At the r2SCAN level, Au4SnSb3 (space group Imm2, no. 44) shows a reflectance (λ = 450 nm) of 65 %, a reflectance (λ = 550 nm) of 71 %, a reflectance (λ = 633 nm) of 73 % and a reflectance (λ = 650 nm) of 73 %.
According to r2SCAN, Cu2SeF (space group C2/m) has a reflectance (λ = 450 nm) of 13 %, a reflectance (λ = 550 nm) of 22 %, a reflectance (λ = 633 nm) of 34 % and a reflectance (λ = 650 nm) of 36 %.
According to r2SCAN, LaZnGa6 (space group P4/mmm, no. 123) has a reflectance (λ = 450 nm) of 65 %, a reflectance (λ = 550 nm) of 60 %, a reflectance (λ = 633 nm) of 60 % and a reflectance (λ = 650 nm) of 61 %.
According to r2SCAN, Cu2Zn (space group Cmmm, no. 65) has a reflectance (λ = 450 nm) of 44 %, a reflectance (λ = 550 nm) of 76 %, a reflectance (λ = 633 nm) of 93 % and a reflectance (λ = 650 nm) of 94 %.
At the r2SCAN level, Sr2Rh2Zn3 (space group C2/m, no. 12) shows a reflectance (λ = 450 nm) of 49 %, a reflectance (λ = 550 nm) of 53 %, a reflectance (λ = 633 nm) of 55 % and a reflectance (λ = 650 nm) of 56 %.
According to r2SCAN, Ba2Zn2SnSi (space group P-6m2, no. 187) has a reflectance (λ = 450 nm) of 36 %, a reflectance (λ = 550 nm) of 37 %, a reflectance (λ = 633 nm) of 44 % and a reflectance (λ = 650 nm) of 46 %.
According to r2SCAN, Ca5LaAu6 (space group Cmmm, no. 65) has a reflectance (λ = 450 nm) of 28 %, a reflectance (λ = 550 nm) of 58 %, a reflectance (λ = 633 nm) of 69 % and a reflectance (λ = 650 nm) of 69 %.
At the r2SCAN level, AlHf4S8 (space group F-43m, no. 216) shows a reflectance (λ = 450 nm) of 25 %, a reflectance (λ = 550 nm) of 16 %, a reflectance (λ = 633 nm) of 12 % and a reflectance (λ = 650 nm) of 12 %.
At the r2SCAN level, YMgAu2 (space group Fm-3m) shows a reflectance (λ = 450 nm) of 39 %, a reflectance (λ = 550 nm) of 59 %, a reflectance (λ = 633 nm) of 76 % and a reflectance (λ = 650 nm) of 78 %.
According to r2SCAN, Sr2AgZn4Al3 (space group P-4m2, no. 115) has a reflectance (λ = 450 nm) of 54 %, a reflectance (λ = 550 nm) of 62 %, a reflectance (λ = 633 nm) of 66 % and a reflectance (λ = 650 nm) of 67 %.
According to r2SCAN, LaPtAgAl2 (space group P4/nmm, no. 129) has a reflectance (λ = 450 nm) of 55 %, a reflectance (λ = 550 nm) of 55 %, a reflectance (λ = 633 nm) of 59 % and a reflectance (λ = 650 nm) of 61 %.
At the r2SCAN level, Hf3N2 (space group P-3m1, no. 164) shows a reflectance (λ = 450 nm) of 57 %, a reflectance (λ = 550 nm) of 52 %, a reflectance (λ = 633 nm) of 48 % and a reflectance (λ = 650 nm) of 49 %.
According to r2SCAN, TiNi4Zn (space group F-43m, no. 216) has a reflectance (λ = 450 nm) of 61 %, a reflectance (λ = 550 nm) of 60 %, a reflectance (λ = 633 nm) of 57 % and a reflectance (λ = 650 nm) of 59 %.
At the r2SCAN level, MnCuAuZn (space group F-43m, no. 216) shows a reflectance (λ = 450 nm) of 34 %, a reflectance (λ = 550 nm) of 69 %, a reflectance (λ = 633 nm) of 82 % and a reflectance (λ = 650 nm) of 83 %.
According to r2SCAN, Cu3Ag (space group C2/m, no. 12) has a reflectance (λ = 450 nm) of 57 %, a reflectance (λ = 550 nm) of 67 %, a reflectance (λ = 633 nm) of 76 % and a reflectance (λ = 650 nm) of 78 %.
According to r2SCAN, Ba2Au3Zn4Sn (space group P-4m2) has a reflectance (λ = 450 nm) of 62 %, a reflectance (λ = 550 nm) of 63 %, a reflectance (λ = 633 nm) of 65 % and a reflectance (λ = 650 nm) of 65 %.